Computed values

1. CaAg2Te2 (P-3m1): PET-OMAD-S (machine-learned potential) volume of the conventional unit cell (Z = 1) 132.1 Å³
2. MoO3 (P-42_1m): PET-MAD-S 1.6 (machine-learned potential) volume of the conventional unit cell 227.0 Å³, number of atoms in the cell 16